First-principles data

## TiV2O7 (Cmmm)
r2SCAN+U results
net moment per formula unit: 0.00 μB

## Rb2Te (I41/amd)
r2SCAN+rVV10 results
magnetic moment: 0.00 μB/formula unit

## BaZrTe3 (P63/mmc)
r2SCAN+rVV10 results
total magnetic moment per formula unit: 0.00 μB

## Mg2ZnGa3 (P63/mmc)
DFT-LDA results
magnetic moment per formula unit: 0.00 μB

## CaCuF6 (C2/m)
MS-PBEl results
remark: other calculations of this phase find no net moment
total magnetic moment per formula unit: 1.00 μB

## Rb2RaH4 (I-42d)
DFT (PBEsol) results
total magnetic moment: 0.00 μB per formula unit

## Ba4PbBi3O12 (P4/m)
r2SCAN meta-GGA results
net magnetic moment: 0.00 μB per formula unit

## ErSF (P4/nmm)
DFT (PBEsol) results
remark: not the ground state
total magnetic moment: 2.95 μB per formula unit

## Re4Fe2CoNi3 (P4mm)
DFT-LDA results
remark: another spin order may be lower
magnetic moment: 5.31 μB per formula unit

## Ti3Al2N2 (R-3m)
r2SCAN+rVV10 results
net magnetic moment: 0.00 μB per formula unit

## NdPdP (P63/mmc)
r2SCAN meta-GGA results
remark: 4f moments left out
total magnetic moment: 0.00 μB per formula unit

## Sc4CoAg (F-43m)
r2SCAN meta-GGA results
magnetic moment: 0.16 μB per formula unit

## V12NiSi3 (Pmmm)
r2SCAN meta-GGA results
magnetic moment: 0.00 μB per formula unit

## K2US3 (C2/m)
r2SCAN+rVV10 results
total magnetic moment per formula unit: 2.00 μ_B

## Ba6ZnSnO2 (Imm2)
r2SCAN meta-GGA results
total spin moment: 0.00 μB per formula unit

## NaVO(PO4) (Cc)
r2SCAN meta-GGA results
net moment per formula unit: 0.00 μB

## Fe2Si (P-3m1)
OFR2 results
remark: other calculations of this phase find no net moment
magnetic moment: 2.00 μB per formula unit

## ZrTa2O7 (I-4m2)
r2SCAN meta-GGA results
net moment per formula unit: 0.00 μB

## TiFeP (P-62m)
r2SCAN meta-GGA results
net magnetic moment: 0.00 μB/formula unit

## Sc2MgZrAs4 (R3m)
r2SCAN meta-GGA results
magnetic moment: 0.00 μB/formula unit

## C15 ZrFe2 (Fd-3m)
r2SCAN meta-GGA results
magnetic moment: 3.34 μB/formula unit

## Ge(TeO3)2 (P21/c)
r2SCAN meta-GGA results
magnetic moment: 0.00 μB/formula unit

## Th2Si (I4/mcm)
r2SCAN meta-GGA results
total spin moment: 0.00 μB/formula unit

## FeCoPdMn (Pmmm)
DFT (PBEsol) results
remark: another spin order may be lower
magnetic moment: 8.60 μB per formula unit

## ZrMnSi (Pnma)
r2SCAN meta-GGA results
total spin moment: 0.00 μB/formula unit

## MgFe2O(AsO4)2 (Pnma)
r2SCAN+U results
total magnetic moment: 0.00 μB per formula unit

## ThSc3PbBi3 (R3m)
DFT (PBEsol) results
net magnetic moment: 0.00 μB per formula unit

## RuAl2 (I4/mmm)
r2SCAN meta-GGA results
magnetic moment: 0.00 μB per formula unit

## ZrCoSn (P-62m)
r2SCAN+rVV10 results
magnetic moment per formula unit: 0.00 μB

## YNb5C6 (C2/m)
DFT (PBEsol) results
total spin moment per formula unit: 0.00 μB

## YUSe4 (C2/m)
r2SCAN+rVV10 results
total magnetic moment: 0.00 μB per formula unit

## Ba2Al9 (R-3c)
r2SCAN meta-GGA results
net moment per formula unit: 0.00 μB